## KHgAuS2 (P2/c, No. 13)
r²SCAN+rVV10 results
CBM effective mass: 0.74 mₑ

## Rb2GaAlS4 (Fddd, No. 70)
r²SCAN+rVV10 results
CBM effective mass: 0.45 mₑ

## Nd3NS3 (Pnma)
r2SCAN results
CBM effective mass: 0.56 mₑ

## PtSeO4 (Cmcm, No. 63), 7.5 GPa
optB88-vdW results
CBM effective mass: 0.49 mₑ